DFT results

Calculations on Cu2RhPt [P4mm, tetragonal] with r²SCAN yield a unit cell volume (Z = 1) of 52.26 Å³.